DFT-r2SCAN run on SrAg2Ge2 in I4/mmm, no. 139 finished: average interband contribution to Im(ε) in the 800–2500 nm range = 15
r2SCAN+rVV10 run on SnBiAsS in Pmm2, no. 25 finished: average interband contribution to Im(ε) in the 800–2500 nm range = 39
DFT-r2SCAN run on Ti5Ta5P6 in Amm2 finished: average interband contribution to Im(ε) in the 800–2500 nm range = 50
DFT-r2SCAN run on Zr2Pt2Ge in P4/mbm, no. 127 finished: average interband contribution to Im(ε) in the 800–2500 nm range = 38